DFT results

compound; symmetry; method; result
Sr3Al2SnO9; P-3m1; MACE-MPA-0 (machine-learned potential); cell volume (Z = 1) 182.8 Å³
orthorhombic GdMn2O5; Pbam, No. 55; r2SCAN+U; "cell volume 358.4 Å³; number of formula units Z 4; volume per atom 11.20 Å³"
K2Li(SCN)3; Pna21; r2SCAN; "cell volume 978.7 Å³; number of atoms in the cell 48; volume per atom 20.39 Å³"
tetragonal As4BeMgSn2; I-42m, No. 121; PET-OMAD-S (machine-learned potential); "cell volume 392.2 Å³; number of atoms in the cell 16; volume per atom 24.51 Å³"
monoclinic Bi2Ga2In2Se9; C2/m, No. 12; rev-vdW-DF2; "cell volume 771.3 Å³; number of formula units Z 2; volume per atom 25.71 Å³"
trigonal HfO8SiSn2; P3m1, No. 156; PBEsol; cell volume (12 atoms) 307.2 Å³
InGaN2; P3m1; PET-OMAD-S (machine-learned potential); cell volume (8 atoms) 107.5 Å³
monoclinic AlGa3Se6; Cm, No. 8; LDA; "cell volume 527.8 Å³; number of formula units Z 2; volume per atom 26.39 Å³"
tetragonal As4BNSb4; I-4, No. 82; PBEsol; "cell volume (20 atoms) 432.6 Å³; volume per atom 21.63 Å³"
cubic C4NbU3; Pm-3m, No. 221; optB86b-vdW; cell volume (Z = 1) 111.7 Å³
orthorhombic Ba2CaO9Ti3; Amm2, No. 38; PBE; "cell volume 387.9 Å³; number of formula units Z 2; volume per atom 12.93 Å³"
monoclinic CHf2N2Ti6Zr; Cm, No. 8; AM05; "cell volume 355.7 Å³; number of formula units Z 2; volume per atom 14.82 Å³"
trigonal CN3NbScTaTi; P3m1, No. 156; r2SCAN; "cell volume 84.32 Å³; number of atoms in the cell 8"
orthorhombic antimony telluride (Sb2Te3); Pnma, No. 62; MACE-MPA-0+D3(BJ) (machine-learned potential); "cell volume (20 atoms) 648.8 Å³; volume per atom 32.44 Å³"
cubic FeMnNi6; Fm-3m, No. 225; MACE-MPA-0 (machine-learned potential); cell volume (Z = 4) 360.7 Å³
hexagonal zirconium diselenide (ZrSe2); P63/mmc, No. 194; r2SCAN+rVV10; "cell volume 304.9 Å³; number of atoms in the cell 12"